Computed values

| Crystal | Method | Remark | Result |
|---|---|---|---|
| 1L-PtTe2 on a WSi2(110) electrode | r2SCAN+rVV10 | - | unrelaxed work of separation W_sep 1.389 J m-2; interface distance d 2.631 Å; work function Φ of the contact 4.263 eV |
| SnP3/4H-SiC(0001) stack | r2SCAN with HSE06 band edges | this method failed its lab check | Ec − EF at the interface 0.61 eV; EF − Ev at the interface 2.52 eV |